Computed values

1. monoclinic NiAl (space group #12): r²SCAN ħω_p 4.83 eV, r.m.s. Fermi speed 5.61 ×10⁵ m/s, electrical resistivity times electron MFP 12.6 ×10⁻¹⁶ Ω m², minimum plasma frequency 3.20 eV, largest intraband plasma frequency 6.15 eV, ρλ along the most favorable axis 8.18 ×10⁻¹⁶ Ω m²
2. Ti5Mo2Rh (space group Pbam): r²SCAN ħω_p 2.72 eV, r.m.s. Fermi speed 2.47 ×10⁵ m/s, electrical resistivity times electron MFP 18.7 ×10⁻¹⁶ Ω m², minimum plasma frequency 2.61 eV, largest intraband plasma frequency 2.81 eV, ρλ along the most favorable axis 17.2 ×10⁻¹⁶ Ω m²
3. Ca2ZrNbN4 (space group P2/m): r²SCAN ħω_p 4.10 eV, r.m.s. Fermi speed 6.01 ×10⁵ m/s, electrical resistivity times electron MFP 18.2 ×10⁻¹⁶ Ω m², minimum plasma frequency 3.72 eV, largest intraband plasma frequency 4.50 eV, ρλ along the most favorable axis 15.5 ×10⁻¹⁶ Ω m²
4. tetragonal YPd4Sn6 (space group #121): r²SCAN ħω_p 3.97 eV, r.m.s. Fermi speed 5.34 ×10⁵ m/s, electrical resistivity times electron MFP 17.6 ×10⁻¹⁶ Ω m², minimum plasma frequency 2.94 eV, largest intraband plasma frequency 4.40 eV, ρλ along the most favorable axis 14.4 ×10⁻¹⁶ Ω m²
5. tetragonal ScFeCoB2 (space group #119): r²SCAN ħω_p 4.11 eV, r.m.s. Fermi speed 4.21 ×10⁵ m/s, electrical resistivity times electron MFP 13.5 ×10⁻¹⁶ Ω m², minimum plasma frequency 3.89 eV, largest intraband plasma frequency 4.51 eV, ρλ along the most favorable axis 12.7 ×10⁻¹⁶ Ω m²
6. hexagonal Sc6IrSb2 (space group #189): r²SCAN ħω_p 1.92 eV, r.m.s. Fermi speed 2.46 ×10⁵ m/s, electrical resistivity times electron MFP 34.4 ×10⁻¹⁶ Ω m², minimum plasma frequency 1.39 eV, largest intraband plasma frequency 2.69 eV, ρλ along the most favorable axis 17.9 ×10⁻¹⁶ Ω m²
7. La4Rh2Ir (space group Fdd2): r²SCAN ħω_p 1.95 eV, r.m.s. Fermi speed 2.58 ×10⁵ m/s, electrical resistivity times electron MFP 37.1 ×10⁻¹⁶ Ω m², minimum plasma frequency 1.79 eV, largest intraband plasma frequency 2.19 eV, ρλ along the most favorable axis 30.5 ×10⁻¹⁶ Ω m²
8. tetragonal PtInSb (space group #129): r²SCAN ħω_p 5.47 eV, r.m.s. Fermi speed 7.63 ×10⁵ m/s, electrical resistivity times electron MFP 13.6 ×10⁻¹⁶ Ω m², minimum plasma frequency 4.71 eV, largest intraband plasma frequency 5.81 eV, ρλ along the most favorable axis 12.1 ×10⁻¹⁶ Ω m²
9. orthorhombic Mn2TaO5 (space group #63): r²SCAN+U ħω_p 1.20 eV, r.m.s. Fermi speed 1.44 ×10⁵ m/s, electrical resistivity times electron MFP 56.8 ×10⁻¹⁶ Ω m², minimum plasma frequency 0.91 eV, largest intraband plasma frequency 1.42 eV, ρλ along the most favorable axis 45.6 ×10⁻¹⁶ Ω m²
10. hexagonal HfTiSn (space group #189): r²SCAN ħω_p 2.52 eV, r.m.s. Fermi speed 3.16 ×10⁵ m/s, electrical resistivity times electron MFP 25.2 ×10⁻¹⁶ Ω m², minimum plasma frequency 1.49 eV, largest intraband plasma frequency 3.82 eV, ρλ along the most favorable axis 10.8 ×10⁻¹⁶ Ω m²
11. YZrW4 (space group F-43m): r²SCAN ħω_p 4.08 eV, r.m.s. Fermi speed 4.10 ×10⁵ m/s, electrical resistivity times electron MFP 13.9 ×10⁻¹⁶ Ω m²
12. Rh7Te (space group Fm-3m): r²SCAN ħω_p 5.82 eV, r.m.s. Fermi speed 4.50 ×10⁵ m/s, electrical resistivity times electron MFP 6.87 ×10⁻¹⁶ Ω m²
13. hexagonal Zr2Ni12P7 (space group #174): r²SCAN ħω_p 1.55 eV, r.m.s. Fermi speed 1.77 ×10⁵ m/s, electrical resistivity times electron MFP 39.8 ×10⁻¹⁶ Ω m², minimum plasma frequency 1.25 eV, largest intraband plasma frequency 2.02 eV, ρλ along the most favorable axis 23.8 ×10⁻¹⁶ Ω m²
14. SrSn2 (space group P-3m1): r²SCAN ħω_p 1.33 eV, r.m.s. Fermi speed 5.06 ×10⁵ m/s, electrical resistivity times electron MFP 154 ×10⁻¹⁶ Ω m², minimum plasma frequency 1.01 eV, largest intraband plasma frequency 1.47 eV, ρλ along the most favorable axis 131 ×10⁻¹⁶ Ω m²
15. rhombohedral In4GaSn2 (space group #166): r²SCAN ħω_p 6.89 eV, r.m.s. Fermi speed 10.7 ×10⁵ m/s, electrical resistivity times electron MFP 11.6 ×10⁻¹⁶ Ω m², minimum plasma frequency 6.41 eV, largest intraband plasma frequency 7.76 eV, ρλ along the most favorable axis 9.53 ×10⁻¹⁶ Ω m²
16. YAg2F6 (space group Immm): r²SCAN ħω_p 1.24 eV, r.m.s. Fermi speed 1.98 ×10⁵ m/s, electrical resistivity times electron MFP 62.8 ×10⁻¹⁶ Ω m², minimum plasma frequency 0.15 eV, largest intraband plasma frequency 2.11 eV, ρλ along the most favorable axis 21.9 ×10⁻¹⁶ Ω m²
17. cubic ScMgRuPt (space group #216): r²SCAN ħω_p 6.26 eV, r.m.s. Fermi speed 7.01 ×10⁵ m/s, electrical resistivity times electron MFP 9.08 ×10⁻¹⁶ Ω m²
18. Y4GaTe3 (space group Cmmm): r²SCAN+rVV10 ħω_p 3.32 eV, r.m.s. Fermi speed 6.20 ×10⁵ m/s, electrical resistivity times electron MFP 28.4 ×10⁻¹⁶ Ω m², minimum plasma frequency 3.24 eV, largest intraband plasma frequency 3.45 eV, ρλ along the most favorable axis 26.4 ×10⁻¹⁶ Ω m²
19. tetragonal Sr2AuIn (space group #123): r²SCAN ħω_p 4.59 eV, r.m.s. Fermi speed 6.07 ×10⁵ m/s, electrical resistivity times electron MFP 16.4 ×10⁻¹⁶ Ω m², minimum plasma frequency 3.93 eV, largest intraband plasma frequency 4.88 eV, ρλ along the most favorable axis 15.3 ×10⁻¹⁶ Ω m²
20. MoMn2 (space group Fd-3m): r²SCAN ħω_p 2.28 eV, r.m.s. Fermi speed 2.05 ×10⁵ m/s, electrical resistivity times electron MFP 20.8 ×10⁻¹⁶ Ω m²
21. monoclinic SrIn2Sn (space group #11): r²SCAN ħω_p 2.63 eV, r.m.s. Fermi speed 5.48 ×10⁵ m/s, electrical resistivity times electron MFP 43.0 ×10⁻¹⁶ Ω m², minimum plasma frequency 1.79 eV, largest intraband plasma frequency 3.17 eV, ρλ along the most favorable axis 31.3 ×10⁻¹⁶ Ω m²
22. tetragonal TaVRh2 (space group #123): r²SCAN ħω_p 4.72 eV, r.m.s. Fermi speed 4.31 ×10⁵ m/s, electrical resistivity times electron MFP 10.3 ×10⁻¹⁶ Ω m², minimum plasma frequency 4.09 eV, largest intraband plasma frequency 5.00 eV, ρλ along the most favorable axis 9.32 ×10⁻¹⁶ Ω m²
23. rhombohedral BaCa2MgIn4 (space group #166): r²SCAN ħω_p 2.45 eV, r.m.s. Fermi speed 4.65 ×10⁵ m/s, electrical resistivity times electron MFP 41.7 ×10⁻¹⁶ Ω m², minimum plasma frequency 1.91 eV, largest intraband plasma frequency 2.67 eV, ρλ along the most favorable axis 36.3 ×10⁻¹⁶ Ω m²
24. Fe2Ni8Si (space group C2/m): r²SCAN ħω_p 4.81 eV, r.m.s. Fermi speed 3.81 ×10⁵ m/s, electrical resistivity times electron MFP 10.5 ×10⁻¹⁶ Ω m², minimum plasma frequency 4.49 eV, largest intraband plasma frequency 5.26 eV, ρλ along the most favorable axis 8.04 ×10⁻¹⁶ Ω m²
25. ScPt2In (space group Cmcm): r²SCAN ħω_p 4.92 eV, r.m.s. Fermi speed 6.34 ×10⁵ m/s, electrical resistivity times electron MFP 13.5 ×10⁻¹⁶ Ω m², minimum plasma frequency 4.02 eV, largest intraband plasma frequency 5.92 eV, ρλ along the most favorable axis 9.16 ×10⁻¹⁶ Ω m²
26. tetragonal Hf4CuAu (space group #123): r²SCAN ħω_p 3.31 eV, r.m.s. Fermi speed 3.95 ×10⁵ m/s, electrical resistivity times electron MFP 20.7 ×10⁻¹⁶ Ω m², minimum plasma frequency 2.49 eV, largest intraband plasma frequency 3.65 eV, ρλ along the most favorable axis 16.7 ×10⁻¹⁶ Ω m²
27. tetragonal MgRh2PdB (space group #123): r²SCAN ħω_p 3.58 eV, r.m.s. Fermi speed 3.29 ×10⁵ m/s, electrical resistivity times electron MFP 14.1 ×10⁻¹⁶ Ω m², minimum plasma frequency 3.57 eV, largest intraband plasma frequency 3.58 eV, ρλ along the most favorable axis 13.7 ×10⁻¹⁶ Ω m²
28. tetragonal V4MoSb4 (space group #87): r²SCAN ħω_p 1.85 eV, r.m.s. Fermi speed 1.76 ×10⁵ m/s, electrical resistivity times electron MFP 28.2 ×10⁻¹⁶ Ω m², minimum plasma frequency 1.42 eV, largest intraband plasma frequency 2.51 eV, ρλ along the most favorable axis 17.1 ×10⁻¹⁶ Ω m²
29. tetragonal PaU4O10 (space group #87): r²SCAN+U ħω_p 0.58 eV, r.m.s. Fermi speed 0.84 ×10⁵ m/s, electrical resistivity times electron MFP 137 ×10⁻¹⁶ Ω m², minimum plasma frequency 0.52 eV, largest intraband plasma frequency 0.70 eV, ρλ along the most favorable axis 87.1 ×10⁻¹⁶ Ω m²
30. tetragonal LaAu4Ge2 (space group #136): r²SCAN ħω_p 3.79 eV, r.m.s. Fermi speed 5.46 ×10⁵ m/s, electrical resistivity times electron MFP 20.0 ×10⁻¹⁶ Ω m², minimum plasma frequency 3.58 eV, largest intraband plasma frequency 4.19 eV, ρλ along the most favorable axis 16.3 ×10⁻¹⁶ Ω m²
31. trigonal Sr3Pd4Sn2As2 (space group #164): r²SCAN ħω_p 3.87 eV, r.m.s. Fermi speed 7.30 ×10⁵ m/s, electrical resistivity times electron MFP 24.4 ×10⁻¹⁶ Ω m², minimum plasma frequency 0.39 eV, largest intraband plasma frequency 4.73 eV, ρλ along the most favorable axis 16.3 ×10⁻¹⁶ Ω m²
32. SrScPt2 (space group P4/mmm): r²SCAN ħω_p 5.59 eV, r.m.s. Fermi speed 7.06 ×10⁵ m/s, electrical resistivity times electron MFP 11.8 ×10⁻¹⁶ Ω m², minimum plasma frequency 5.31 eV, largest intraband plasma frequency 5.72 eV, ρλ along the most favorable axis 11.7 ×10⁻¹⁶ Ω m²